DFT results

Ta5Si2Sb in I4/mcm, tetragonal by r2SCAN+rVV10 => cell volume 534.1 Å³, number of formula units Z 4
BaSrCaWO6 in I-4, tetragonal by HSE06 => cell volume V 286.2 Å³, number of atoms in the cell 20, volume per atom 14.31 Å³
Ag2ZnGeS2Se2 in Fmm2, orthorhombic by HSE12 => volume of the unit cell 746.2 Å³, number of formula units Z 4
MgCd3AsSe2I in P1 by HSE06 => volume of the conventional unit cell 245.4 Å³, number of formula units Z 1
La3Ir in Pnma, orthorhombic by r2SCAN => unit-cell volume 503.9 Å³, number of atoms in the cell 16
Ag3CuF6 in P21/c by HSE06 => conventional cell volume 283.2 Å³, number of formula units Z 2
Rb2PbSnCl6 in P4/mmm, tetragonal by PET-OMat-S+D3(BJ) (machine-learned potential) => unit-cell volume (Z = 1) 349.8 Å³
Cd2Nb2O7 in Fd-3m by r2SCAN => volume of the conventional unit cell (Z = 8) 1121 Å³
Cu2Ga2TeS3 in C2, monoclinic by r2SCAN => unit cell volume (16 atoms) 329.0 Å³, volume per atom 20.56 Å³
Fe2ZrO3F4 in Pmna, orthorhombic by PBE => conventional cell volume 385.6 Å³, number of formula units Z 2
Hf4Ga2C3 in R-3m by r2SCAN => volume of the unit cell (hexagonal axes) 392.6 Å³, number of formula units Z 3
LaAg2Al2 in I4/mmm by r2SCAN => cell volume (Z = 2) 215.1 Å³